DFT results

| crystal | space group | case | theory | remark | result |
|---|---|---|---|---|---|
| amorphous Si54Sr29Ta17 oxynitride with 35% N | - | - | a learned potential | - | mass per unit volume 4.286 g cm⁻³; atom density 68.898 atoms/nm³; mean coordination number (CN) of cations 5.057 |
| bismuth ruthenate pyrochlore | - | - | r²SCAN | has imaginary modes; may be too low, without LO-TO splitting | phonon cutoff frequency 664 cm-1 |
| ZnGa2GeN4 | I-42m | (103) surface | r²SCAN | - | γ<sub>surf</sub> 2.4 J/m2 |
| ZrTiV<sub>2</sub>Si<sub>8</sub> | P1 | neutral N<sub>i</sub> center, 36 atoms per supercell, pure elements as reference | HSE | doubtful: it includes the strain energy of another functional's geometry | defect formation enthalpy ΔH<sub>f</sub> 0.5 eV |
| CaMgAu<sub>2</sub>Al<sub>2</sub> | P-3m1 | - | r²SCAN | - | width of the energy range where the principal components of Re ε differ in sign 0.57 eV; mean imaginary part of the interband dielectric function from 800 to 2500 nm 22 |
| BaAgAs2 | Cmcm | - | r²SCAN+rVV10 | - | L* value 66; a* (CIELAB colour) 5; CIELAB yellow-blue coordinate b* 3; C* 6 |
| Ti<sub>2</sub>Al<sub>4</sub>C<sub>5</sub> | R-3m | - | r²SCAN | - | volume 11 Å³ per atom |
| CuPt-ordered In<sub>2</sub>AsP | R3m | - | r²SCAN+rVV10 and r²SCAN | - | maximum e<sub>33</sub> over all directions 0.03 C/m2; maximum longitudinal piezoelectric strain coefficient 0.3 pC/N; largest shear component of the piezoelectric strain tensor 0.6 pC/N; magnitude of the hydrostatic piezoelectric coefficient d<sub>h</sub> 0.1 pC/N; maximum longitudinal piezoelectric voltage coefficient 2.8 mV m/N; largest squared electromechanical coupling coefficient for thickness vibration 0.0 % |